Calculated properties

CeVO4 (I41/amd), at 600 K | r²SCAN+U | phononic part of the thermal conductivity: 4.0 W/m·K | lattice thermal conductivity κl in the absence of isotopic disorder: 4.0 W/m·K | phonon thermal conductivity κph in grains of size 100 nm: 3.2 W/m·K | thermal diffusivity α (lattice only): 1.5 mm²/s | constant-volume volumetric heat capacity ρc_v: 2.56 MJ/(m³ K) | anharmonic linewidth/frequency (heat-capacity-weighted, %): 4.0
MnScTiO5 (P-1) | r²SCAN+U | enthalpy of formation: -3.1 eV per atom
hexagonal Sr2LaGe6 (P6/mmm, no. 191) | r2SCAN | La 5d orbital occupancy per atom: 2.1 | DOS-weighted average of E − EF over occupied La 5d states: -2.30 eV | La 4f orbital occupancy per atom: 0.2 | DOS-weighted average of E − EF over occupied La 4f states: -1.36 eV | Ge 4s orbital occupancy per atom: 1.5 | DOS-weighted average of E − EF over occupied Ge 4s states: -8.51 eV
rhombohedral molybdenum diboride (MoB2) (R-3m, no. 166) | r2SCAN | enthalpy of formation: -0.3 eV per atom; vs experimental value: MoB2 (hexagonal, P6/mmm): formation enthalpy = -0.332 eV/atom (298 K)
rhombohedral CaY2ZrO6 (R3, no. 146) | HSE06+BSE | Eb (lowest direct exciton): 1.089 eV | first bright exciton energy EX: 5.486 eV | refractive index n at 589 nm with electron-hole interaction: 2.060
tetragonal Sc4BiS3 (I4/mmm, no. 139), uniaxial [110] strain of -1% | LDA | density of states within about 0.2 eV of the Fermi energy: 0.492 states/eV per atom
BeZrTe (Cmmm) | r²SCAN+rVV10 | ρλ along the worst axis: 207 ×10⁻¹⁶ Ω m²
La2Sc2CSb2 (I4/mmm) | r2SCAN | reflectance at 450 nm: 38 % | reflectance at 550 nm: 35 % | reflectance at 633 nm: 32 % | reflectance at 650 nm: 32 %